{"compound": "TaV4W5", "space_group": "P4/mmm", "method": "r²SCAN", "unit cell volume [Å³]": 149.0, "number of atoms in the cell": 10}
{"compound": "monoclinic intermetallic V₈CrMo", "space_group": "C2/m, no. 12", "method": "GGA-PBEsol", "unit cell volume [Å³]": 259.2, "number of formula units Z": 2, "volume per atom [Å³]": 12.96}
{"compound": "monoclinic Y₄Te₃S₄", "space_group": "C2/m, no. 12", "method": "r²SCAN", "unit cell volume [Å³]": 613.7, "number of formula units Z": 2, "volume per atom [Å³]": 27.89}
{"compound": "C13H10ClN3OS", "space_group": "P-1", "method": "r²SCAN+rVV10", "unit cell volume [Å³]": 622.9, "number of formula units Z": 2}
{"compound": "tetragonal cadmium beryllium telluride CdBe₃Te₄", "space_group": "I-42m, no. 121", "method": "vdW-DF3-opt2", "unit cell volume [Å³]": 401.6, "number of formula units Z": 2}
{"compound": "rhombohedral ordered Hg₀.₅Zn₀.₅S₀.₅Se₀.₅", "space_group": "R3m, no. 160", "method": "PET-OMAD-S (machine-learned potential)", "unit cell volume (hexagonal axes) [Å³]": 285.1, "number of atoms in the cell": 12, "volume per atom [Å³]": 23.75}
{"compound": "cubic strontium zirconium lead oxide Sr₂ZrPbO₆", "space_group": "Fm-3m, no. 225", "method": "GGA-PBE", "unit cell volume (40 atoms) [Å³]": 602.6, "volume per atom [Å³]": 15.06}
{"compound": "Zr(HPO4)F2", "space_group": "P2", "method": "r²SCAN", "unit cell volume [Å³]": 213.7, "number of formula units Z": 2, "volume per atom [Å³]": 11.87}
{"compound": "In4NP2Sb", "space_group": "P3m1", "method": "DFT-LDA", "unit cell volume (8 atoms) [Å³]": 192.7, "volume per atom [Å³]": 24.09}
{"compound": "monoclinic Ti₄CN", "space_group": "P2/m, no. 10", "method": "r²SCAN", "unit cell volume (Z = 1) [Å³]": 76.68}
{"compound": "trigonal barium strontium bismuth oxide Ba₇SrBi₁₆O₄₈", "space_group": "P-31m, no. 162", "method": "r²SCAN", "unit cell volume [Å³]": 1248, "number of formula units Z": 1}
{"compound": "MnPt2PdCo2", "space_group": "P4mm", "method": "GGA-PBEsol", "unit cell volume [Å³]": 77.74, "number of formula units Z": 1}
{"compound": "fluorite-type LuH2", "space_group": "Fm-3m", "method": "HSEsol", "unit cell volume [Å³]": 123.6, "number of formula units Z": 4}
{"compound": "RuSi7", "space_group": "R-3", "method": "r²SCAN", "unit cell volume (hexagonal axes, 24 atoms) [Å³]": 383.3, "volume per atom [Å³]": 15.97}
{"compound": "Ca2Au3Al4Si", "space_group": "P-4m2", "method": "r²SCAN", "unit cell volume (Z = 1) [Å³]": 197.5, "volume per atom [Å³]": 19.75}
{"compound": "SiBC", "space_group": "P-6m2", "method": "GGA-PBE", "unit cell volume (Z = 1) [Å³]": 29.39}
{"compound": "tetragonal intermetallic Sr₂Ag₃Zn₅", "space_group": "P-4m2, no. 115", "method": "r²SCAN", "unit cell volume (10 atoms) [Å³]": 212.7}
{"compound": "monoclinic intermetallic V₂AgGa", "space_group": "P2₁/m, no. 11", "method": "GGA-PBEsol", "unit cell volume [Å³]": 115.5, "number of formula units Z": 2}
{"compound": "monoclinic ordered Ta₀.₅Nb₀.₅P", "space_group": "Cm, no. 8", "method": "PET-OMat-S (machine-learned potential)", "unit cell volume (24 atoms) [Å³]": 385.1}
{"compound": "orthorhombic potassium silver aluminum arsenide K₂AgAlAs₂", "space_group": "Ibam, no. 72", "method": "HSE", "unit cell volume [Å³]": 668.2, "number of atoms in the cell": 24, "volume per atom [Å³]": 27.84}
{"compound": "tetragonal intermetallic Ti₅Ru₃", "space_group": "P4/mmm, no. 123", "method": "SCAN+rVV10", "unit cell volume (Z = 1) [Å³]": 118.5, "volume per atom [Å³]": 14.82}
{"compound": "orthorhombic cesium chromium selenide Cs₂CrSe₃", "space_group": "Cmcm, no. 63", "method": "r²SCAN", "unit cell volume (Z = 4) [Å³]": 820.8, "volume per atom [Å³]": 34.20}
{"compound": "1T-PtS₂", "method": "optB88-vdW", "unit cell volume (3 atoms) [Å³]": 56.94}
{"compound": "orthorhombic titanium sulfide TiS₂", "space_group": "Pbcn, no. 60", "method": "r²SCAN", "unit cell volume (Z = 4) [Å³]": 230.1}